When the point defect Al_Ge in La₃CuGeSe₇ (P6₃, #173) (in the growth that favours it most) is calculated with r2SCAN+rVV10 with HSE06 band edges, the defect formation enthalpy with the Fermi energy at midgap is -0.53 eV.
We ran r2SCAN with HSE06 band edges on the point defect V_Se in Tb₃CuSiSe₇ (P6₃, #173) (site 6c at 0.1 0.58 0.74, in the growth that favours it most) (remark: further charges may be stable) and found that its defect formation enthalpy with the Fermi energy at midgap is 1.71 eV.
We ran r2SCAN+rVV10 with HSE06 band edges on Cl vacancy in Hg2PBrCl (C2/m) (in equilibrium with the phases into which the crystal would decompose) and found that its defect formation enthalpy with the Fermi energy at midgap is -0.01 eV.
When the point defect V_Cd in ordered CdTe₀.₇₅Se₀.₂₅ (Pmm2, #25) (site 1a at 0 0 0, in the growth that favours it most) is calculated with r2SCAN+rVV10 with HSE06 band edges (remark: further charges may be stable), the defect formation enthalpy with the Fermi energy at midgap is 1.32 eV.
We ran r2SCAN+rVV10 with HSE06 band edges on S on Cl's site in antifluorite K2PtCl6 (Fm-3m) (in equilibrium with the phases into which the crystal would decompose) and found that its defect formation enthalpy with the Fermi energy at midgap is 2.24 eV.
We ran r2SCAN+rVV10 with HSE06 band edges on the point defect Sbᵢ in BiSb₇Te₁₂ (C2/m, #12) (in the growth that favours it most) (remark: further charges may be stable) and found that its defect formation enthalpy with the Fermi energy at midgap is 1.88 eV.
We ran r2SCAN with HSE06 band edges on the point defect Vac_V in SrSnV₂O₈ (C2/c, #15) (in the growth that favours it most) and found that its defect formation enthalpy with the Fermi energy at midgap is 6.42 eV.
When the point defect O_As in Sr₄As₂O (I4/mmm, #139) (in the growth that favours it most) is calculated with r2SCAN+rVV10 with HSE06 band edges, the defect formation enthalpy with the Fermi energy at midgap is 1.43 eV.